Computed values

At the r²SCAN level, MoW (space group Fd-3m, #227) shows a vibrational entropy (50 K) of 3.2 J/(mol K), a vibrational entropy (100 K) of 16.4 J/(mol K), a vibrational entropy (200 K) of 42.0 J/(mol K), a vibrational entropy (298 K) of 60.0 J/(mol K), a vibrational entropy (600 K) of 93.6 J/(mol K) and a vibrational entropy (1000 K) of 118.8 J/(mol K). According to r²SCAN, Bi2Pd7SbAs2 (space group I4/mmm, #139) has an energy above hull of 45 meV/atom, a cohesive energy of 3.79 eV/atom, a states at Fermi level of 0.45 per eV per atom, an unenhanced Sommerfeld coefficient of 12.7 mJ/(mol K²), a density of 9.92 g/cm³ and a formation energy with spin-orbit coupling of -0.307 eV/atom. According to r²SCAN+U+rVV10, WRb2Br6 (space group C2/m, #12) has a vibrational entropy (50 K) of 106.2 J/(mol K), a vibrational entropy (100 K) of 218.7 J/(mol K), a vibrational entropy (200 K) of 358.2 J/(mol K), a vibrational entropy (298 K) of 444.6 J/(mol K), a vibrational entropy (600 K) of 599.4 J/(mol K) and a vibrational entropy (1000 K) of 713.7 J/(mol K). At the r²SCAN+rVV10, harmonic level, Be2BaN2 (space group I4/mcm, #140) shows a ratio of the lowest phonon gap's upper edge to its lower (1 if there is no gap) by r2SCAN of 1.03, a zero-point energy by r2SCAN of 90.6 meV per atom and a vibrational entropy at 298 K by r2SCAN of 84.0 J/(mol K). According to r²SCAN, PtCo2 (space group I41/amd, #141) has an energy above hull of 29 meV/atom, a cohesive energy of 5.14 eV/atom, a states at Fermi level of 0.80 per eV per atom, an unenhanced Sommerfeld coefficient of 5.67 mJ/(mol K²), a density of 13.81 g/cm³ and a formation energy with spin-orbit coupling of -0.087 eV/atom. According to r²SCAN+rVV10, La4SiBr6 (space group Pbam, #55) has an energy above hull of 44 meV/atom, a cohesive energy of 4.67 eV/atom, a states at Fermi level of 0.38 per eV per atom, an unenhanced Sommerfeld coefficient of 9.7 mJ/(mol K²) and a density of 4.11 g/cm³. According to r²SCAN, La2Zn6Ga3 (space group P-62m) has an energy above hull of 73 meV/atom, a cohesive energy of 2.73 eV/atom, a states at Fermi level of 0.48 per eV per atom, an unenhanced Sommerfeld coefficient of 12.5 mJ/(mol K²) and a density of 6.79 g/cm³. According to r²SCAN+rVV10, galenobismutite (Bi2PbS4) has a vibrational entropy (50 K) of 53.9 J/(mol K), a vibrational entropy (100 K) of 121.1 J/(mol K), a vibrational entropy (200 K) of 219.8 J/(mol K), a vibrational entropy (298 K) of 284.9 J/(mol K), a vibrational entropy (600 K) of 403.9 J/(mol K) and a vibrational entropy (1000 K) of 492.1 J/(mol K).